Calculated properties

We ran PBEsol on beta-SbO2 (C2/c) and found that its unit cell volume (24 atoms) is 304.9 Å³. We ran r2SCAN on BiLaPd2Sb (P4/nmm) and found that its cell volume V is 239.3 Å³ and its number of formula units Z is 2.